Calculated properties

Li4RuO5 in I4/m
functional: r2SCAN
unit cell volume: 168.6 Å³
number of atoms in the cell: 20

RaNiSi in Pnma
functional: r2SCAN
unit cell volume: 314.8 Å³
number of formula units Z: 4

Li4NiN2 in Pmm2
functional: r2SCAN
unit cell volume: 79.80 Å³
number of atoms in the cell: 7

BaAl2Te4 in I422
functional: r²SCAN+rVV10
unit cell volume (Z = 2): 491.3 Å³
volume per atom: 35.09 Å³

Pd4Sn in Fdd2
functional: PBEsol
unit cell volume: 626.3 Å³
number of formula units Z: 8
volume per atom: 15.66 Å³

CsAsP2O8 in P-3
functional: r2SCAN
unit cell volume: 174.8 Å³
number of atoms in the cell: 12
volume per atom: 14.57 Å³

Rh8Cu in I4/mmm
functional: PBEsol
unit cell volume (Z = 2): 240.3 Å³
volume per atom: 13.35 Å³

Ba2SrPbTi4O12 in Cm
functional: PBEsol
unit cell volume (40 atoms): 497.9 Å³

tetra-auricupride (CuAu)
functional: PBE
unit cell volume (2 atoms): 30.01 Å³

VInO3 in P63/mmc
functional: PBEsol
unit cell volume (10 atoms): 121.4 Å³

LaRh2GeP in I4mm
functional: r²SCAN+rVV10
unit cell volume (10 atoms): 174.6 Å³

NaMgSb in P4/nmm
functional: LDA
unit cell volume (Z = 2): 154.3 Å³

Sr4Ca2SnGeTe8 in C2/m
functional: r2SCAN
unit cell volume: 1107 Å³
number of atoms in the cell: 32
volume per atom: 34.60 Å³

AcOsSiH in P4/nmm
functional: r2SCAN
unit cell volume: 148.2 Å³
number of atoms in the cell: 8
volume per atom: 18.53 Å³

CuGe2P2 in I41/amd
functional: r2SCAN
unit cell volume (Z = 4): 388.0 Å³
volume per atom: 19.40 Å³

In4SeS3 in Pm
functional: PBE
remark: doubtful: it relaxed to a cell whose proportions differ from the given one's by over 8%
unit cell volume (8 atoms): 214.4 Å³

SrIn4Bi2 in C2/m
functional: N12
unit cell volume (14 atoms): 398.4 Å³

RbMg4P2As in P4/mmm
functional: PBEsol
unit cell volume: 196.9 Å³
number of formula units Z: 1
volume per atom: 24.61 Å³

MoTiSiGe3 in C2
functional: PBEsol
unit cell volume (12 atoms): 177.0 Å³

xenotime YPO4
functional: MACE-MPA-0 (machine-learned potential)
unit cell volume: 297.0 Å³
number of formula units Z: 4
volume per atom: 12.37 Å³

Cd4Se3S in P-43m
functional: PET-OMat-S+D3(BJ) (machine-learned potential)
unit cell volume (8 atoms): 222.3 Å³

Hf2S in P-3m1
functional: HSE06
unit cell volume (Z = 1): 57.94 Å³

SrAlTaO5 in C2/c
functional: r2SCAN
unit cell volume: 425.0 Å³
number of atoms in the cell: 32
volume per atom: 13.28 Å³

tetragonal SiS2
functional: HSE06
unit cell volume: 271.2 Å³
number of formula units Z: 4